DFT-LDA gives Mg2Ba2Te3Se [Pm, monoclinic] a cell volume of 245.4 Å³ and a number of formula units Z of 1.
DFT (r2SCAN) gives ZnAgKSeS [P-1, triclinic] a unit cell volume (Z = 2) of 256.9 Å³.
hybrid DFT (HSE06) predicts that Mg6TiO8 [C2/m] has a volume of the conventional unit cell of 887.4 Å³ and a number of atoms in the cell of 90.
hybrid DFT (HSE06) gives Ag4Hg [Immm, orthorhombic] a unit cell volume of 184.8 Å³ and a number of formula units Z of 2.
revPBE+D3 predicts that P2Se5 [P21/c, monoclinic] has a volume of the unit cell of 654.4 Å³ and a number of formula units Z of 4.
DFT (PBEsol) predicts that AlIn4P5 [R3m, rhombohedral] has a unit-cell volume (hexagonal axes) of 740.8 Å³ and a number of atoms in the cell of 30.
DFT (r2SCAN) gives Zn2MoTi3 [Cmmm, orthorhombic] a cell volume V (Z = 2) of 185.7 Å³.
DFT (PBEsol) predicts that Zn3Mg2SSe4 [Cm, monoclinic] has a conventional cell volume (20 atoms) of 462.5 Å³.
WC gives GeTe2 [P42/mnm, tetragonal] a volume of the conventional unit cell (6 atoms) of 178.0 Å³.
BEEF-vdW gives NaCl-type AgF a unit-cell volume (8 atoms) of 132.7 Å³ and a volume per atom of 16.59 Å³.
r2SCAN+rVV10 gives PtK4P2S8 [P-1, triclinic] a cell volume of 381.4 Å³ and a number of atoms in the cell of 15.
PBEsol+D3(BJ) predicts that Al2Te3 [R3, rhombohedral] has a volume of the conventional unit cell (hexagonal axes, Z = 6) of 876.9 Å³.
DFT (PBEsol) gives Al3In2As5 [Imm2, orthorhombic] a cell volume of 495.5 Å³, a number of formula units Z of 2 and a volume per atom of 24.77 Å³.
r2SCAN+rVV10 predicts that HfNbSe3Te [Pm] has a conventional cell volume (Z = 2) of 296.5 Å³.
r2SCAN+U+rVV10 predicts that VTa2F12 [P-1, triclinic] has a volume of the conventional unit cell (Z = 1) of 200.7 Å³ and a volume per atom of 13.38 Å³.
DFT (r2SCAN) gives Al9LaCa2 [R-3m, rhombohedral] a cell volume V (hexagonal axes) of 737.0 Å³ and a number of formula units Z of 3.
PET-MAD-S 1.6 (machine-learned potential) gives AlB4Sb3As2 [R3m, rhombohedral] a cell volume V (hexagonal axes, 30 atoms) of 540.0 Å³.
DFT (r2SCAN) predicts that Zr4HfN6 [Cmcm, orthorhombic] has a volume of the unit cell of 536.8 Å³ and a number of atoms in the cell of 44.
DFT (r2SCAN) predicts that InH2F [P4/mmm, tetragonal] has a unit cell volume (Z = 1) of 60.24 Å³ and a volume per atom of 15.06 Å³.
bond-order (force field) predicts that cubic GaAs has a cell volume V of 181.7 Å³ and a number of atoms in the cell of 8.
DFT (r2SCAN) gives GaIn2Sc2N5 [Cm, monoclinic] a cell volume V of 229.6 Å³ and a number of atoms in the cell of 20.
DFT (r2SCAN) predicts that Ni4Co [I4/m, tetragonal] has a conventional cell volume of 105.4 Å³ and a number of atoms in the cell of 10.
DFT (PBEsol) predicts that Al2CdSrSb [P3m1, trigonal] has a unit cell volume (Z = 1) of 134.6 Å³.
PET-OMat-S (machine-learned potential) predicts that OsSnPb [Ima2] has a volume of the unit cell of 256.2 Å³ and a number of atoms in the cell of 12.
r2SCAN+U gives Sr2TiReO6 [I4/m] a cell volume V (20 atoms) of 244.8 Å³.
r2SCAN+rVV10 predicts that SnBe2Ag2S5 [P-3m1, trigonal] has a volume of the unit cell of 186.4 Å³ and a number of atoms in the cell of 10.
DFT (r2SCAN) predicts that ScYSi [I4/mmm, tetragonal] has a unit cell volume of 274.9 Å³, a number of atoms in the cell of 12 and a volume per atom of 22.91 Å³.
DFT (r2SCAN) predicts that ZrCu2GeO6 [P-1, triclinic] has a unit cell volume of 855.2 Å³, a number of formula units Z of 8 and a volume per atom of 10.69 Å³.
HISS gives NiCuZr4 [I422, tetragonal] a unit cell volume of 225.5 Å³, a number of formula units Z of 2 and a volume per atom of 18.79 Å³.
PET-OMat-S (machine-learned potential) gives ZnY3N [Pmmm] a unit cell volume (Z = 1) of 109.1 Å³.
DFT (r2SCAN) gives Y10OsAl3 [P63/mmc] a unit cell volume of 772.5 Å³, a number of formula units Z of 2 and a volume per atom of 27.59 Å³.
DFT (r2SCAN) gives Pb2Li10O7 [C2/m, monoclinic] a cell volume of 422.6 Å³, a number of formula units Z of 2 and a volume per atom of 11.12 Å³.